Calculated properties

rhombohedral VTa2HfC3 in R3m by PBEsol+DMFT => electronic heat capacity coefficient 13.769 mJ/(mol K²)
hexagonal Ta4GeC2P in P-6m2 by DFT-r2SCAN => formation energy relative to the convex hull 14 meV/atom, cohesive energy per atom 7.48 eV atom⁻¹, DOS at EF 0.25 per eV per atom, unrenormalized Sommerfeld coefficient γ0 4.80 mJ/(mol K²), density 12.8 g/cm^3, DFT+SOC formation energy -0.688 eV atom⁻¹
VPd6In in P4/mmm, at 10 GPa by PBEsol+DMFT => electronic heat capacity coefficient 25.312 mJ/(mol K²)
Sc3Cu4Sn2 in P-62m by DFT-r2SCAN => formation energy relative to the convex hull 101 meV/atom, cohesive energy per atom 4.19 eV atom⁻¹, DOS at EF 0.61 per eV per atom, unrenormalized Sommerfeld coefficient γ0 13.05 mJ/(mol K²), density 6.49 g/cm^3, DFT+SOC formation energy -0.391 eV atom⁻¹
orthorhombic Zn5Mo in Cmmm by DFT-r2SCAN => formation energy relative to the convex hull 54 meV/atom, cohesive energy per atom 2.16 eV atom⁻¹, DOS at EF 0.36 per eV per atom, unrenormalized Sommerfeld coefficient γ0 5.04 mJ/(mol K²), density 8.33 g/cm^3
orthorhombic Rh5Sc2Sb in Pbam by DFT-r2SCAN => formation energy relative to the convex hull 0.0 meV/atom, cohesive energy per atom 5.59 eV atom⁻¹, DOS at EF 0.53 per eV per atom, unrenormalized Sommerfeld coefficient γ0 10.00 mJ/(mol K²), density 9.70 g/cm^3, DFT+SOC formation energy -0.858 eV atom⁻¹
Zr5MoRh4 in P4/mmm, (110) surface, 4.7 Å film by PBEsol+DMFT => electronic heat capacity coefficient 19.93 mJ/(mol K²)
orthorhombic Sn5Pb2Ce3 in Cmmm by DFT-r2SCAN => formation energy relative to the convex hull 6 meV/atom, cohesive energy per atom 3.99 eV atom⁻¹, DOS at EF 0.59 per eV per atom, unrenormalized Sommerfeld coefficient γ0 13.9 mJ/(mol K²), density 8.37 g/cm^3, DFT+SOC formation energy -0.605 eV atom⁻¹